First-principles data

crystal & space group & case & theory & remark & result \\
\hline
Bi$_2$InZn$_2$ & No. 139 & - & DFT (LDA) & - & DOS within ~0.2 eV of E$_F$ 0.351 states/eV per atom \\
SnBa$_4$Br$_{10}$ & No. 87 & - & AM05 & - & computed band gap 3.57 eV \\
In2Se3 & Imm2 & at 300 K & r2SCAN+rVV10 & - & upper cut-off frequency enclosing 50% of the integrated spectral thermal conductivity κ(ω) 37 cm^-1; upper cut-off frequency enclosing 90% of the integrated spectral thermal conductivity κ(ω) 78 cm^-1 \\
Sr$_3$P$_2$O$_8$(0001) deposited on SrTiO$_3$(100) & - & - & r2SCAN+rVV10 with HSE06 band edges & - & valence band offset ΔE$_v$ (positive if lower in SrTiO$_3$) -0.427 eV; conduction band offset ΔE$_c$ (positive if lower in SrTiO$_3$) 3.77 eV \\
SnF$_4$ & No. 88 & - & DFT-r2SCAN & - & mean Sn Bader volume 8.9 Å³; mean F Bader volume 12.5 Å³ \\
Ti$_4$FeSr$_5$O$_{15}$ & No. 12 & - & r2SCAN+U & - & energy above the ground-state hull 17 meV/atom; ρ 5.17 g/cc \\
UScBa$_2$O$_6$ & No. 225 & - & DFT-HSE06 & - & computed direct band gap 4.04 eV \\
La$_3$N$_2$Cl$_3$ & No. 63 & - & r2SCAN+rVV10 & - & energy above the ground-state hull 39 meV/atom; cohesive energy 5.60 eV atom⁻¹; ρ 5.13 g/cc \\
ZnRu$_3$Hf$_4$ & No. 47 & - & DFT-r2SCAN & - & zinc electric field gradient (V$_{zz}$) -1.97 ×10²¹ V/m²; η of the EFG at Zn 0.07; magnitude of the Zn quadrupole coupling constant 5.82 MHz; Zn NQR frequency ν$_{NQR}$ (highest line) 1.74 MHz \\
CrZnBaF$_7$ & No. 14 & - & r2SCAN+U & - & F 2p electron count per atom (filled states) 5.7; fluorine 2p band centre (filled states only, valence band top at zero) -3.49 eV \\
W$_4$TaN$_5$ & No. 187 & V$_\text{W}$ (q = 0) center (site 2 of 2), 40-atom cell, from the pure elements & DFT-HSE06 & doubtful: it includes the strain energy of another functional's geometry & E$_f$ -2.92 eV \\
Ni3Au2Zn4 & C2/m & - & DFT-r2SCAN & - & interband imaginary permittivity ε″ at 0.5 eV 62; interband imaginary permittivity ε″ at 0.75 eV 34; interband imaginary permittivity ε″ at 1 eV 35; interband imaginary permittivity ε″ at 1.25 eV 23; interband imaginary permittivity ε″ at 1.5 eV 19; interband imaginary permittivity ε″ at 2 eV 14 \\
Y$_3$LaSe$_4$ & No. 194 & - & r2SCAN+rVV10 & - & G 38.0 GPa; Young's modulus 98.7 GPa; Poisson's ratio ν 0.30; ρ 6.05 g/cc; bulk modulus 82.0 GPa; A$_U$ 1.1 \\
rhombohedral FeF3 & R-3c & (01-12) surface & r2SCAN+U & - & surface energy per unit area 0.72 J/m² \\
Cs2NbSeCl5 & I4mm & (100) surface, 14.6 Å film & DFT (LDA) & doubtful: it includes the strain energy of another functional's geometry & surface energy per unit area 0.12 J/m² \\
AgInZrS4 & Imma & - & r2SCAN shifted to the HSE06 gap & - & refractive index n along [100] at λ = 589 nm 3.28; real part of the refractive index for E ∥ b at 589 nm 3.40; refractive index at 589 nm for light polarized along c 3.20 \\